Calculated properties

## Na<sub>3</sub>LiPd<sub>2</sub>H<sub>9</sub> (space group P-3m1)
r2SCAN results
volume of the conventional unit cell: 141.3 Å³
number of formula units Z: 1
volume per atom: 9.420 Å³

## Ti<sub>6</sub>CrCo<sub>5</sub> (space group Cmmm)
r2SCAN results
volume of the conventional unit cell: 319.1 Å³
number of atoms in the cell: 24

## BaSCl (space group Immm)
r2SCAN+rVV10 results
volume of the conventional unit cell: 383.2 Å³
number of formula units Z: 4

## α-silicon nitride (space group P31c)
r2SCAN results
volume of the conventional unit cell: 292.5 Å³
number of formula units Z: 4
volume per atom: 10.45 Å³